Computed values

Task: estimate the vdW-DF-cx result for CsK₂F₃ (P-3m1).
Answer: unit cell volume (6 atoms) 129.1 Å³

Q: What does MACE-MPA-0 (machine-learned potential) give for HfTi2TaO8 (Imm2)?
A: The cell volume (Z = 2) is 278.8 Å³.

Q: What does DFT-LDA give for TiIr₄Cu (F-43m)?
A: The unit cell volume is 361.4 Å³ and the number of formula units Z is 4.

Task: estimate the SevenNet-0+D3(BJ) (machine-learned potential) result for GeS₂ (I-42d) (remark: doubtful: it relaxed to a cell whose proportions differ from the given one's by over 8%).
Answer: volume of the conventional unit cell (Z = 4) 267.6 Å³ and volume per atom 22.30 Å³

Q: What does PET-OMAD-S (machine-learned potential) give for GeSiO₄ (C2)?
A: The cell volume is 376.1 Å³ and the number of atoms in the cell is 24.

Task: estimate the DFT (PBEsol) result for FeSO₄ (C2/c).
Answer: unit cell volume (Z = 4) 342.7 Å³

Q: What does PET-OMat-S (machine-learned potential) give for Na₂Li₂SeTe (P4mm)?
A: The volume of the unit cell (6 atoms) is 137.1 Å³ and the volume per atom is 22.84 Å³.

Task: estimate the DFT (PBEsol) result for HgCdSe₂ (P6₃mc).
Answer: unit cell volume 229.2 Å³, number of formula units Z 2 and volume per atom 28.65 Å³

Task: estimate the HSE06 hybrid DFT result for In₄AlPAs₄ (Imm2).
Answer: unit-cell volume 534.2 Å³ and number of atoms in the cell 20

Task: estimate the r²SCAN0 result for Co₃O₄ (Fd-3m).
Answer: unit-cell volume (Z = 8) 518.6 Å³ and volume per atom 9.260 Å³

Task: estimate the r²SCAN+D4 result for ZnC₄N₂H₁₄Br₄ (P2₁/c).
Answer: cell volume (Z = 2) 563.0 Å³

Q: What does DFT-LDA give for ZnGeCS (P3m1)?
A: The conventional cell volume (Z = 1) is 58.17 Å³.